MgIrAs (Pnma) / r2SCAN / E_form -0.47 eV atom⁻¹
ZrCu amorphous alloy (atomic ratio Zr:Cu = 57:43) / r2SCAN (remark: a learned potential made the glass) / gravimetric density 7.221 g/cm³ / ⟨CN⟩ 12.133 / bond length (mean) 2.954 angstrom / energy of formation from the elements -0.029 eV atom⁻¹
Ca2Cu7Al3 (#10) / r2SCAN (remark: metallic, and in good metals electrons carry most of the heat) / electronic part of the thermal conductivity at room temperature derived from the electrical resistivity via the W–F law 63 W/m·K / bulk modulus divided by modulus of rigidity 2.02 / longitudinal acoustic velocity 5.46 km s⁻¹ / shear wave velocity 2.98 km s⁻¹ / average speed of sound 3.32 km s⁻¹ / θ_Debye 395 K / amorphous limit of the lattice thermal conductivity 1.0 W/m·K
Ba3CoO6 (#12) / optB86b-vdW / DOS within ~0.2 eV of E_F 0.704 states/eV per atom / spin polarization around the Fermi energy -97.79 % / largest local spin magnetic moment μ_spin 1.486 Bohr magnetons